Compound, Space group, Method, "Eg (DMFT, paramagnetic) [eV]", Mass enhancement m*/m from DFT+DMFT, DMFT electronic specific heat coefficient per formula unit [mJ/(mol K²)], DMFT local moment μ_loc (instantaneous) [μ_B], Long-time local moment from DMFT [μ_B]
Zr3V3C, Fd-3m, "PBEsol+DMFT at 600 K with a fixed double counting, paramagnetic", 0.0, 1.22, 22.0, 1.976, 0.54